orthorhombic BeGa<sub>2</sub>Se<sub>4</sub> (Pmn2<sub>1</sub>) by DD-r²SCANH with spin-orbit coupling => DD-r2SCANH minimum direct gap minus fundamental gap 0.00 eV